First-principles data

| compound | space group | case | functional | result |
|---|---|---|---|---|
| Zr$_{3}$NiPdAuAl$_{3}$ | #174 | - | r2SCAN | formation energy relative to the convex hull 16 meV per atom; cohesive energy per atom 5.18 eV per atom; density of states at the Fermi level 0.52 per eV per atom; Sommerfeld constant without mass enhancement 11.07 mJ/(mol K²); mass density 7.61 g/cm³; ΔH$_{f}$ (incl. SOC) -0.749 eV per atom |
| zinc metagermanate ilmenite (ZnGeO3) | - | - | r2SCAN | vibrational entropy S$_{vib}$ at T = 50 K 4.0 J/(mol K); vibrational entropy S$_{vib}$ at T = 100 K 18.5 J/(mol K); vibrational entropy S$_{vib}$ at T = 200 K 54.0 J/(mol K); vibrational entropy S$_{vib}$ at T = 298 K 86.5 J/(mol K); vibrational entropy S$_{vib}$ at T = 600 K 159.5 J/(mol K); vibrational entropy S$_{vib}$ at T = 1000 K 220.0 J/(mol K) |
| HfVO$_{4}$ | #13 | - | r2SCAN+U, quasi-harmonic to first order, at constant pressure, with the electrons' part, if any | C$_{P}$ (r²SCAN+U, T = 300 K) 111.0 J/(mol K) |
| Ni$_{2}$RhPdSi$_{2}$ | #99 | - | r2SCAN | formation energy relative to the convex hull 0.0 meV per atom; cohesive energy per atom 5.39 eV per atom; density of states at the Fermi level 0.32 per eV per atom; Sommerfeld constant without mass enhancement 4.50 mJ/(mol K²); mass density 8.64 g/cm³ |
| CrSnO$_{4}$ | #14 | - | r2SCAN+U | vibrational entropy S$_{vib}$ at T = 50 K 3.6 J/(mol K); vibrational entropy S$_{vib}$ at T = 100 K 18.0 J/(mol K); vibrational entropy S$_{vib}$ at T = 200 K 58.2 J/(mol K); vibrational entropy S$_{vib}$ at T = 298 K 96.6 J/(mol K); vibrational entropy S$_{vib}$ at T = 600 K 184.2 J/(mol K); vibrational entropy S$_{vib}$ at T = 1000 K 256.2 J/(mol K) |
| C$_{4}$H$_{12}$Cl$_{2}$FeO$_{4}$ | #14 | - | r2SCAN+rVV10 | vibrational entropy S$_{vib}$ at T = 50 K 30 J/(mol K); vibrational entropy S$_{vib}$ at T = 100 K 90 J/(mol K); vibrational entropy S$_{vib}$ at T = 200 K 196 J/(mol K); vibrational entropy S$_{vib}$ at T = 298 K 283 J/(mol K); vibrational entropy S$_{vib}$ at T = 600 K 494 J/(mol K); vibrational entropy S$_{vib}$ at T = 1000 K 702 J/(mol K) |
| Ir$_{7}$Ni$_{2}$ | #162 | - | PBEsol+DMFT | electronic specific-heat coefficient γ 27.288 mJ/(mol K²) |
| TiWMoCo | #44 | uniaxial strain ∥ [010]: +1%, transverse dimensions constant | PBEsol+DMFT | electronic specific-heat coefficient γ 15.892 mJ/(mol K²) |
| Pt7Ni | Fm-3m | -1% biaxial strain in the (001) plane | PBEsol+DMFT | electronic specific-heat coefficient γ 32.144 mJ/(mol K²) |
| TaMoS4 | Pmma | sheet, 1 layer | PBEsol+DMFT | electronic specific-heat coefficient γ 5.796 mJ/(mol K²) |
| Zr$_{5}$Pt$_{3}$ | #193 | - | r2SCAN, harmonic, at constant volume | r2SCAN harmonic phonon heat capacity at 298 K 193.6 J/(mol K) |
| LaNi$_{4}$Zn | #65 | - | PBEsol+DMFT | electronic specific-heat coefficient γ 15.912 mJ/(mol K²) |